formula & space group & theory & result \\
\hline
Mg$_2$Pd$_5$SnSi$_2$ & No. 127 & r2SCAN meta-GGA & interband ε$_2$ at 0.5 eV 101; interband ε$_2$ at 0.75 eV 51; interband ε$_2$ at 1 eV 45; interband ε$_2$ at 1.25 eV 32; interband ε$_2$ at 1.5 eV 23; interband ε$_2$ at 2 eV 14 \\
Sr2CoAsN & P4/mmm & r2SCAN meta-GGA & interband ε$_2$ at 3 eV 7.0; interband ε$_2$ at 5 eV 6.5 \\